DFT results

CdMg2S4Zn (I-42m) was studied in DFT-HSE06, where its calculated VBM–CBM gap equals 3.50 eV.

Cs2Ge2O7Zr (C2/c) was studied in DFT-r2SCAN, where its m*_DOS (electrons) equals 0.59 m₀, its conduction band effective density of states N_c at room temperature equals 1.1e+19 cm⁻³, its energy separation between the two lowest conduction bands equals 0.16 eV, its hole effective mass equals 4.0 m₀, its density of states effective mass of holes equals 4.9 m₀ and its effective valence band density of states (300 K) equals 2.7e+20 cm⁻³.

Within r²SCAN+rVV10, C16H12N8S2 (P-1) is found to have a calculated minimum direct band gap of 2.14 eV.

Within optB88-vdW, Ag2La2O5 (C2/m) (under biaxial strain of -3% in the (100) plane) is found to have a mean density of states in a window of roughly ±0.2 eV centred on E_F of 0.290 states/eV per atom.